{"compound": "CsNaCdSe2", "space_group": "I-4m2", "method": "r2SCAN+D3(BJ)", "volume per atom [Å³/atom]": 30.1}
{"compound": "Cu2InBS4", "space_group": "I-4", "method": "r²SCAN", "upper limit of the phonon spectrum [cm^-1]": 614, "highest LO phonon frequency at Γ [cm^-1]": 606, "DOS-weighted average phonon frequency ωav [cm^-1]": 259, "first-moment Debye temperature [K]": 498, "width of the largest phonon bandgap [cm^-1]": 166, "E_ZPE [meV/atom]": 48.2}
{"compound": "RaFeCl4", "space_group": "I4_122", "method": "r2SCAN+U+rVV10", "minimum Fe–Cl interatomic distance [Å]": 2.31, "minimum Ra–Cl interatomic distance [Å]": 3.19}
{"compound": "Mg(SCN)2·4H2O", "space_group": "P2_1/c", "method": "r2SCAN+rVV10", "magnitude of CQ(S) [MHz]": 36.1, "S NQR frequency ν_NQR (highest line) [MHz]": 18.1}
{"compound": "a-Ge3Te5S2", "method": "r2SCAN+rVV10", "remark": "a learned potential made the glass; this method failed its lab check; its conductivities tend to be low", "Allen-Feldman thermal conductivity at 100 K [W/(m·K)]": 0.117, "Allen-Feldman thermal conductivity at 150 K [W/(m·K)]": 0.123, "Allen-Feldman thermal conductivity at 200 K [W/(m·K)]": 0.125, "Allen-Feldman thermal conductivity at 250 K [W/(m·K)]": 0.126, "Allen-Feldman thermal conductivity at 400 K [W/(m·K)]": 0.128, "Allen-Feldman thermal conductivity at 500 K [W/(m·K)]": 0.128}
{"compound": "silver(111) deposited on Ti-terminated Ti2AlC(0001) (211 MAX type)", "method": "r2SCAN+rVV10", "work of separation W_sep [J/m^2]": 3.39, "metal–substrate work of adhesion Wa (not exceeding 2σ_metal) [J/m^2]": 2.48, "angle of contact [deg]": 0, "vertical distance across the interface [Å]": 2.42}
{"compound": "Mg6CdZnSe8", "space_group": "P4/mmm", "system": "keeping the Mg6CdZnS8 lattice", "method": "r²SCAN", "remark": "doubtful: the gap is so narrow that the bands may be crossed or inverted", "theoretical band gap [eV]": 0.02}
{"compound": "CaIn4Bi2", "space_group": "P2_1/c", "method": "r2SCAN+rVV10", "volume per atom [Å³/atom]": 29.7}
{"compound": "Ti3AlB4", "space_group": "Pmmm", "method": "r²SCAN", "Fermi-level density of states [per eV per atom]": 0.35}
{"compound": "LuSAt", "space_group": "Pmmn", "method": "r2SCAN+rVV10", "CBM effective mass [m_e]": 0.99}
{"compound": "SrPt3Si", "space_group": "C2/m", "method": "r²SCAN", "electric field gradient Vzz at Sr [×10²¹ V/m²]": 6.84, "Sr quadrupolar asymmetry parameter ηQ": 0.23, "magnitude of CQ(Sr) [MHz]": 50.5, "Sr NQR frequency ν_NQR (highest line) [MHz]": 8.37, "electric field gradient Vzz at Si [×10²¹ V/m²]": -1.84, "Si quadrupolar asymmetry parameter ηQ": 0.11}
{"compound": "Y2Zn", "space_group": "Pnma", "method": "r²SCAN", "remark": "metallic, and in good metals electrons carry most of the heat", "B/G": 1.73, "longitudinal sound velocity vL [km s⁻¹]": 4.30, "vt [km s⁻¹]": 2.46, "average speed of sound [km s⁻¹]": 2.73, "TD [K]": 275, "amorphous limit of the lattice thermal conductivity [W/(m·K)]": 0.59}